First-principles data

HSE06 run on rubidium sodium hydride (Rb₄NaH₅) (space group R3̄m) finished: computed band gap = 3.88 eV
DSH run on KSeO4 (space group P-1), +2.25% uniaxial strain along [100], other dimensions held finished: computed band gap = 9.16 eV